At the MACE-MPA-0 (machine-learned potential) level, monoclinic Mo2W5Ta in Pm shows a unit cell volume (8 atoms) of 129.7 Å³.